r2SCAN meta-GGA predicts that Pd9VHf2 (space group P4/mmm, No. 123) has an energy above hull of 0.0 meV/atom, a cohesive energy of 5.21 eV/atom, a states at Fermi level of 0.24 per eV per atom, an unenhanced Sommerfeld coefficient of 6.8 mJ/(mol K²), a density of 12.25 g/cm³ and a formation energy with spin-orbit coupling of -0.680 eV/atom.